DFT results

compound; symmetry; functional; result
monoclinic La2Au6SnSiAl2; C2/m; PBE; "unit-cell volume 505.4 Å³; number of formula units Z 2"
Al2Ge3As4; P-3m1; HSE06; "unit-cell volume 209.8 Å³; number of atoms in the cell 9"
tetragonal BaO2; -; r2SCAN; "unit-cell volume 99.55 Å³; number of formula units Z 2"
monoclinic CoPd3Ni8; C2/m; r2SCAN; "unit-cell volume 283.9 Å³; number of formula units Z 2"